Computed values

## Sm₃RuO₇ (samarium ruthenium oxide) in Amm2, orthorhombic
DFT (r2SCAN) results
cell volume V (44 atoms): 593.6 Å³
volume per atom: 13.49 Å³